Computed values

- AgAlTeSe (Cc), at 300 K: r²SCAN+rVV10 single-grain lattice thermal conductivity κ_l (a axis, 100 nm grain) 0.75 W/m·K, phonon thermal conductivity in the b direction inside one 100 nm grain 0.69 W/m·K, lattice thermal conductivity along the c axis within a single 100 nm grain 0.74 W/m·K
- orthorhombic NiTeO4 (Imma, No. 74), at 600 K: r²SCAN+U single-grain lattice thermal conductivity κ_l (a axis, 100 nm grain) 3.5 W/m·K, phonon thermal conductivity in the b direction inside one 100 nm grain 7.1 W/m·K, lattice thermal conductivity along the c axis within a single 100 nm grain 3.7 W/m·K
- SrCrP2O7 (P21/c), at 300 K: r²SCAN+U single-grain lattice thermal conductivity κ_l (a axis, 100 nm grain) 1.8 W/m·K, phonon thermal conductivity in the b direction inside one 100 nm grain 2.1 W/m·K, lattice thermal conductivity along the c axis within a single 100 nm grain 2.0 W/m·K
- tetragonal Sn2PtRuNb2 (I-42d, No. 122), at 300 K: DFT (r2SCAN) single-grain lattice thermal conductivity κ_l (a axis, 100 nm grain) 6.0 W/m·K, phonon thermal conductivity in the b direction inside one 100 nm grain 6.0 W/m·K, lattice thermal conductivity along the c axis within a single 100 nm grain 5.8 W/m·K